## FePt (No. 12), (100) surface plane, slab thickness = 8.6 Å
DFT-PBEsol results
nearest-neighbor distance averaged over all atoms: 2.571 Å
film thickness measured between the outermost atomic centers: 6.522 Å
minimum interatomic distance: 2.561 Å

## BeCd2SSe2 (Imm2), on the lattice of BeZn2SSe2
DFT-PBEsol results
nearest-neighbor distance averaged over all atoms: 2.275 Å
mean Cd-site bond distance (CN = 4): 2.454 Å